Calculated properties

When Fr2ZnF4 (space group I4/mmm) is calculated with DFT-r2SCAN, the formation energy is -2.78 eV per atom.
We ran DFT-r2SCAN on LiSb3O4Br2 (space group Amm2, orthorhombic) and found that its formation energy is -1.38 eV per atom.
We ran vdW-DF2 on Ga2Ag7Au2 (space group C2/m, monoclinic) (remark: doubtful: it includes the strain energy of another functional's geometry) and found that its formation energy is 0.18 eV per atom.
We ran r²SCAN+U on FeP3O11 (space group C2/c, monoclinic) and found that its formation energy is -1.87 eV per atom.
We ran r²SCAN+U on Fe4CaSr3O12 (space group Amm2, orthorhombic) and found that its formation energy is -2.22 eV per atom.
We ran r²SCAN+rVV10 on Ni5ZnSe (space group P4/mmm) and found that its formation energy is -0.12 eV per atom.
We ran DFT-r2SCAN on Pu3InK4O12 (space group I4/mmm, tetragonal) and found that its formation energy is -2.48 eV per atom.
When Li3MnPdO6 (space group C2) is calculated with DFT-r2SCAN, the formation energy is -1.58 eV per atom.